Simulation summary

Task: estimate the DFT (PBEsol) result for AgLaSb2 (P4/nmm).
Answer: cell volume (8 atoms) 204.1 Å³ and volume per atom 25.52 Å³

Task: estimate the PET-OMat-S (machine-learned potential) result for Ag5CuSn2 (Pm).
Answer: cell volume (Z = 1) 149.5 Å³

Task: estimate the r2SCAN meta-GGA result for K2CdGeS4 (I-42m).
Answer: cell volume (16 atoms) 394.6 Å³

Q: What does r2SCAN+U give for Fe4In5Mo6NaO32 (P1)?
A: The cell volume (48 atoms) is 639.4 Å³ and the volume per atom is 13.32 Å³.